1. NaLiO2 (sodium lithium oxide) (space group P63/mmc, #194): SevenNet-0 (machine-learned potential) unit cell volume 85.89 Å³, number of formula units Z 2